Calculations on Al7Ga8Ag16YTe32 (I-4) with r2SCAN+rVV10 yield a theoretical density of 5.63 g/cm^3, an energy relative to the most stable decomposition products of 19 meV per atom and a cohesive energy of 3.26 eV per atom. Calculations on Fe8NbY3 (R3m) with r²SCAN yield a g(EF) of 0.29 per eV per atom.